Calculated properties

Within r²SCAN, amorphous Si0.93Al0.07O1.045N0.614 (remark: a learned potential made the glass) is found to have an ε_s of 5.394. Within r²SCAN, AuGd2Ge in #38 is found to have a g(E_F) of 0.56 per eV per atom. Within GGA-PBEsol, BiCaBaAsO6 in #146 is found to have a lowest zone-center optical phonon frequency (negative if imaginary) of 118.4 1/cm, an orientationally averaged electronic relative permittivity ε_r,∞ of 5.649, a zero-frequency electronic refractive index (directional average) of 2.377 and a Δn (n_e − n_o) of -0.116. Sn4NiPd2 in #166 (+4.5% uniaxial strain along [1-100]) was studied in r²SCAN, where its density of electronic states g(E) within roughly 0.2 eV on either side of the Fermi level equals 0.354 states/eV per atom, its total energy per atom referenced to zero strain equals 9.351 meV/atom and its uniaxial stress (+ tensile, − compressive) equals 3.232 GPa. Bi4In2Ra3 in #12 was studied in r²SCAN+rVV10, where its bismuth 6p band centre (filled states only, Fermi level at zero) equals -1.91 eV. Sc2TiInN in P4/mmm was studied in r²SCAN, where its ρλ product along the least favorable axis equals 26.4 ×10⁻¹⁶ Ω m². Within HSE, ordered Hg0.5Zn0.5Se in #31 is found to have a calculated minimum vertical gap between the valence and conduction bands of 0.85 eV, a calculated band-gap energy (incl. SOC) of 0.78 eV and a calculated minimum direct band gap with spin-orbit coupling of 0.78 eV. MgTl2F4 in #139 was studied in GGA-PBEsol, where its static dielectric constant κ equals 31.3. Within r²SCAN, Mo2CrB2 in P4/mbm is found to have a highest magnetic moment on any atom of 1.27 Bohr magnetons, a magnetisation μ_0M of 0.00 T, a magnitude of the spin polarisation P at the Fermi energy of 0.00 % and a min(E_non-FM) − E_FM of -25 meV per magnetic atom. Within r²SCAN+rVV10, amorphous Al55Ca26Si19 oxide (remark: a learned potential made the glass; this method failed its lab check; its conductivities tend to be low) is found to have a thermal conductivity at 600 K from Allen-Feldman theory of 1.28 W/(m·K). BeZnSn2As4 in I-4 was studied in r²SCAN, where its VBM-referenced center of mass of the occupied As 4s partial DOS equals -11.00 eV, its number of electrons in occupied 4p states per As atom equals 3.8 and its VBM-referenced center of mass of the occupied As 4p partial DOS equals -2.93 eV. Within r²SCAN, Ga5AgSc3 in #189 is found to have a maximum phonon energy of 30 meV. Al2IrFe in #139 was studied in r²SCAN, where its d_NN(Fe–Al) equals 2.49 angstrom, its minimum Fe–Fe interatomic distance equals 2.52 angstrom and its d_NN(Ir–Al) equals 2.55 angstrom. Within r²SCAN+rVV10, Bi4In in #12 is found to have a G of 6.0 GPa, a Young's modulus of 16.8 GPa, a Poisson's ratio of 0.40 and a crystal density of 9.39 g/cm³. Within HISS, SnSc2Se4 in #12 is found to have a calculated bandgap energy of 0.86 eV. Oxygen replacing fluorine (O_F) in IrF3 in #167 was studied in DD-RSH-CAM, where its transition level ε(0/-1) measured from the VBM equals 3.64 eV and its transition level ε(0/-1) measured down from the CBM equals 1.30 eV. MnPrB4 in #55 was studied in r²SCAN, where its G equals 159 GPa, its Young's modulus equals 361 GPa, its Poisson's ratio equals 0.13, its crystal density equals 6.19 g/cm³, its inverse volume compressibility equals 162 GPa and its universal elastic anisotropy index equals 0.18. AuCuK2I6 in #139 was studied in r²SCAN+rVV10, where its ΔE_hull equals 52 meV/atom, its E_coh per atom equals 2.56 eV per atom, its crystal density equals 4.87 g/cm³ and its energy of formation including the spin-orbit interaction equals -0.692 eV per atom. Within rev-vdW-DF2, Sc2AgSn in Fm-3m is found to have a formation energy of -0.48 eV per atom. Within HSE, fluorine replacing selenium (F_Se) in Ge3SeS2 in #11 is found to have a transition level ε(+1/-1) measured from the VBM of 0.66 eV and a transition level ε(+1/-1) measured down from the CBM of 0.23 eV. NiZnF4 in #15 was studied in r²SCAN+U, where its calculated minimum vertical gap between the valence and conduction bands equals 4.74 eV. A 2D sheet of BiPd5Se2 in #139 (1 layer) was studied in LDA, where its density of electronic states g(E) within roughly 0.2 eV on either side of the Fermi level equals 0.599 states/eV per atom. Within r²SCAN, Sr2CuP2O8 in #12 is found to have a bandgap pressure coefficient α_P of 8.5 meV/GPa, a calculated derivative of the band gap with respect to ln V of -0.61 eV, a calculated dE_g^dir/d ln V of -0.76 eV, a fractional change in magnetic moment per fractional change in volume of 0.07 and an inverse volume compressibility of 71.7 GPa. NaMn6(P3O10)(P2O7)2 in P21/m was studied in r²SCAN+U, where its B_0 equals 94 GPa. Within GGA-PBEsol, the (1 0 1) face of Ir4B3H in #140 is found to have a γ_surf of 0.30 J m⁻². Within r²SCAN, PtYAs in #194 is found to have an a-axis thermal pressure coefficient at 300 K of 4.3 MPa/K, a compressive thermal stress along b per unit temperature rise in a fixed cell at 300 K of 4.3 MPa/K and a thermal pressure coefficient along the c axis at 300 K of 3.2 MPa/K. Arsenic replacing sulfur (As_S) in Th2S5 in #60 (site 8d at 0.1 0.4 0.15) was studied in r²SCAN with HSE06 band edges (remark: further charges may be stable), where its transition level ε(+3/0) measured from the VBM equals 0.47 eV, its transition level ε(+3/0) measured down from the CBM equals 2.27 eV, its transition level ε(0/-1) measured from the VBM equals 0.61 eV and its transition level ε(0/-1) measured down from the CBM equals 2.12 eV. Within r²SCAN, Au2Nb4Ta3 in #12 is found to have a hyperbolic bandwidth of 0.00 eV and an average interband contribution to Im(ε) in the 800–2500 nm range of 63. Within r²SCAN, RhRuCaSi2 in #119 (remark: metallic, and in good metals electrons carry most of the heat) is found to have a K/μ of 1.65, a longitudinal sound velocity of 6.25 km/s, a transverse sound velocity of 3.62 km/s, an average sound speed v_avg of 4.02 km/s, a Debye temperature of 468 K and a minimum lattice thermal conductivity κ_min of 1.1 W/(m·K). InNaP2S6 in #43 was studied in HSE, where its calculated bandgap energy equals 3.34 eV. The (1 1 0) face of B2 IrSc in #221 (13.5 Å film) was studied in LDA (remark: doubtful: it includes the strain energy of another functional's geometry), where its γ_surf equals 2.27 J m⁻². Within HSE, Al5GaN3As3 in #1 is found to have a density of electronic states g(E) within roughly 0.4 eV on either side of the Fermi level of 0.116 states/eV per atom.